{"formula": "Mg₂Co₅GeB₂", "sg": "P4/mbm", "xc": "r²SCAN", "g(E_F) [per eV per atom]": 0.26}
{"formula": "Li4SnSiO6", "sg": "C2", "xc": "r²SCAN", "average QTAIM charge of Li [e]": 0.90, "average QTAIM charge of Sn [e]": 2.52, "average QTAIM charge of Si [e]": 3.29, "average QTAIM charge of O [e]": -1.57}
{"formula": "La₃Sc₅O₁₂", "sg": "Ia-3d", "xc": "r²SCAN + SOC", "SOC-induced valence-band spin splitting [meV]": 0.00, "VB spin-splitting coefficient α [eV Å]": 0.00, "SOC-induced conduction-band spin splitting [meV]": 0.00, "spin-splitting coefficient α_CB [eV Å]": 0.00}
{"formula": "Sr₂Cu₂CoO₂S₂", "sg": "I4/mmm", "xc": "r²SCAN", "bulk modulus K [GPa]": 90}